Compound & Space group & Theory & Remark & Result \\
\hline
monoclinic ditellurium bromide & #12 & r2SCAN+rVV10 & - & total magnetic moment per formula unit 0.00 μB \\
EuTa2S6 & C2/c & DFT (r2SCAN) & the magnetic order is undecided & magnetic moment per formula unit 0.00 μB \\
monoclinic Ti₅NbC₃ & #12 & DFT (r2SCAN) & the magnetic order is undecided & total spin moment per formula unit 0.37 μB \\
Fe3Co4Ge & P4/mmm & DFT (r2SCAN) & - & total magnetic moment 15.79 μB/formula unit \\
trigonal CsK₃Se₂ & #164 & DFT (r2SCAN) & - & total spin moment 0.00 μB/formula unit \\
hexagonal Al₂WSiON₄ & #186 & r2SCAN+rVV10 & - & magnetic moment 0.00 μB/formula unit \\
tetragonal Cs₂BaF₄ & #139 & r2SCAN+rVV10 & - & magnetic moment 0.00 μB/formula unit \\
rhombohedral AlRh₃Te₆ & #148 & DFT (r2SCAN) & - & net magnetic moment 0.00 μB per formula unit \\
orthorhombic LaRu₂P & #63 & DFT (r2SCAN) & - & total spin moment 0.00 μB per formula unit \\
tetragonal BaLa₂MnS₅ & #140 & DFT (r2SCAN) & - & net moment 0.00 μB/formula unit \\
trigonal Ti₃SIBr₆ & #156 & r2SCAN+U+rVV10 & - & net moment 3.00 μB per formula unit \\
tetragonal Fe₆PtGe & #123 & WC & another spin order may be lower & total spin moment per formula unit 14.38 μB \\